Calculated properties

With PBEsol, we obtain for Ca2ZnCdAsP (Pm) a unit cell volume (12 atoms) of 274.3 Å³. Calculations on In4P3As (Cm) with PET-MAD-S 1.6 (machine-learned potential) yield a conventional cell volume of 422.1 Å³ and a number of formula units Z of 2. Calculations on Ta4Pd3Pt (Fmm2) with PBEsol yield a unit cell volume (Z = 4) of 507.1 Å³. Calculations on thortveitite-type Mg2As2O7 (C2/m) with r2SCAN yield a unit-cell volume (Z = 2) of 259.8 Å³. Calculations on TiMoSe4 (Cm) with r2SCAN+D3(BJ) yield a volume of the unit cell (12 atoms) of 250.7 Å³ and a volume per atom of 20.89 Å³. Calculations on Mg3In2Ga3 (Immm) with SG4 yield a cell volume (Z = 2) of 323.5 Å³. Calculations on Al2GaAs3 (R3) with r2SCAN+D3(BJ) yield a unit cell volume (hexagonal axes, 36 atoms) of 811.3 Å³. Calculations on Y5GaSe4 (I4/m) with PET-OMAD-S (machine-learned potential) yield a volume of the unit cell of 468.5 Å³ and a number of formula units Z of 2. Calculations on Y3Rh8Bi (R3m) with r2SCAN yield a unit cell volume (hexagonal axes, Z = 3) of 633.2 Å³ and a volume per atom of 17.59 Å³. With HSE06, we obtain for Cs3TeF (Pm-3m) a cell volume (5 atoms) of 202.5 Å³. Calculations on Li2ZrN2 (lithium zirconium nitride) (P-3m1) with HSE06 yield a unit-cell volume (Z = 1) of 50.00 Å³. With HSEsol, we obtain for In6WO12 (R-3) a cell volume (hexagonal axes) of 682.9 Å³ and a number of formula units Z of 3.